With optB88-vdW, we obtain for CsK2I3 in P-3m1 a unit cell volume of 284.2 Å³ and a number of formula units Z of 1.
Calculations on Mg3Zn5O8 in Pm with PET-OMat-S (machine-learned potential) yield a unit cell volume (16 atoms) of 197.4 Å³.